Compound & Symmetry & Functional & Result \\
\hline
Cr3Si-type Nb₃Pt & - & GGA-PBEsol & logarithmically averaged phonon energy ħω_log 13.4 meV; λL (clean limit) 108 nm; ξ_clean 5 nm; spread of SC gap Δ(k) over the FS 26 %; product λ⟨ω²⟩ of EPC constant and mean square phonon frequency 397 meV² \\
CsCl-type YZn & - & GGA-PBEsol & logarithmically averaged phonon energy ħω_log 12.1 meV; λL (clean limit) 62 nm; ξ_clean 66 nm; spread of SC gap Δ(k) over the FS 63 %; product λ⟨ω²⟩ of EPC constant and mean square phonon frequency 146 meV² \\
Ca₂HgGa intermetallic & Fm3̄m & GGA-PBEsol & logarithmically averaged phonon energy ħω_log 7.8 meV; λL (clean limit) 40 nm; ξ_clean 1905 nm; product λ⟨ω²⟩ of EPC constant and mean square phonon frequency 63 meV² \\
barium rhodium palladium hydride Ba₂Rh₃PdH & R3m & GGA-PBEsol & logarithmically averaged phonon energy ħω_log 11.8 meV; λL (clean limit) 79 nm; ξ_clean 1737 nm; product λ⟨ω²⟩ of EPC constant and mean square phonon frequency 194 meV² \\
delta-AuSn & P6₃/mmc & GGA-PBEsol & logarithmically averaged phonon energy ħω_log 6.8 meV; λL (clean limit) 33 nm; ξ_clean 2466 nm; product λ⟨ω²⟩ of EPC constant and mean square phonon frequency 40 meV² \\